Within rigid-ion Morse (force field), Cu$_{2}$O$_{2}$Sr [No. 141] (remark: doubtful: it relaxed to a cell whose proportions differ from the given one's by over 8%) is found to have a unit-cell volume (20 atoms) of 273.4 Å³.
tin sesquiselenide (Sn$_{2}$Se$_{3}$) [No. 62] was studied in SevenNet-l3i5 (machine-learned potential), where its volume of the unit cell (Z = 4) equals 596.4 Å³.
Within r²SCAN, CHfN$_{3}$Zr$_{3}$ [No. 99] is found to have a volume of the unit cell of 97.53 Å³ and a number of atoms in the cell of 8.
AlInO$_{3}$ [No. 194] was studied in GGA-PBEsol, where its unit cell volume (10 atoms) equals 109.3 Å³.
Within r²SCAN+U, CrCuF$_{6}$ [No. 11] is found to have a unit cell volume of 183.5 Å³, a number of atoms in the cell of 16 and a volume per atom of 11.47 Å³.
Within r²SCAN, CuO$_{6}$Y$_{3}$ [No. 10] is found to have a volume of the conventional unit cell (Z = 1) of 126.3 Å³.
Within PBEsol+D3, Cl$_{2}$Lu$_{2}$Si [No. 12] is found to have a volume of the unit cell (10 atoms) of 226.7 Å³.
Within r²SCAN+rVV10, Ga$_{3}$Se$_{4}$ [No. 164] is found to have a unit cell volume of 334.5 Å³, a number of atoms in the cell of 14 and a volume per atom of 23.89 Å³.